DFT results

Q: What does DFT (PBEsol) give for the Mg-Au-Zn-Sn compound MgAu₂ZnSn [No. 156]?
A: The incompressibility is 82 GPa.

Task: estimate the r²SCAN+rVV10 result for Ge2Te3 [P-31m] (at 300 K).
Answer: heat-carrier mean free path (median) 31 nm, median vg of heat-carrying phonons 1.7 km s⁻¹ and median lifetime of the phonons responsible for heat conduction 17 ps

Task: estimate the DFT (r2SCAN) result for As1 C1 Sc2 [No. 194].
Answer: ΔEf -1.0 eV atom⁻¹

Q: What does r²SCAN+U give for Li4 Mn3 Ni3 O16 Te2 [No. 8]?
A: The 3d orbital population per Ni atom (occupied states) is 8.2, the barycentre of the filled part of the Ni 3d band referenced to the valence band edge Ev is -3.10 eV, the 3d orbital population per Mn atom (occupied states) is 4.9, the barycentre of the filled part of the Mn 3d band referenced to the valence band edge Ev is -4.32 eV, the 5s orbital population per Te atom (occupied states) is 0.7 and the barycentre of the filled part of the Te 5s band referenced to the valence band edge Ev is -10.92 eV.

Task: estimate the r²SCAN with HSE06 band edges result for Ti on Al's site in Ba3Al4O9 [P-1] (site 2i at 0.26 0.72 0.43, in the growth that favours it most) (remark: further charges may be stable).
Answer: energy of formation for net charge +1 with the electron chemical potential at the VBM -3.31 eV and energy of formation for net charge -1 with the electron chemical potential at the VBM 6.59 eV

Task: estimate the r²SCAN+rVV10 with HSE06 band edges result for the point defect V_{As} in CaAl2Si2-type BaMg₂As₂ [No. 164] (remark: further charges may be stable).
Answer: N_unpaired (q = +2) 1 and N_unpaired (q = +1) 0.00

Q: What does r²SCAN+rVV10 give for In1 Sb1 Te2 [No. 160] (remark: without scattering by electrons)?
A: The a-axis lattice thermal conductivity at 300 K (r2SCAN, phonon BTE) is 0.77 W m⁻¹ K⁻¹, the r2SCAN lattice thermal conductivity κL in the b direction at 300 K from the phonon Boltzmann equation is 0.77 W m⁻¹ K⁻¹, the κL,c(300 K) from DFT (r2SCAN) + phonon BTE is 0.39 W m⁻¹ K⁻¹, the isotope-pure κph at T = 300 K, averaged over directions (BTE, r2SCAN) is 0.65 W m⁻¹ K⁻¹ and the max. principal κL (300 K, BTE, r2SCAN) is 0.77 W m⁻¹ K⁻¹.

Q: What does hybrid DFT (HSE06) give for the point defect Li_{Ca} in C₁₂H₁₆CaK₂N₁₂O₁₆ [No. 12] (remark: further charges may be stable)?
A: The trap level Et − Ev (0/-1) is 0.83 eV and the trap depth Ec − Et (0/-1) is 5.37 eV.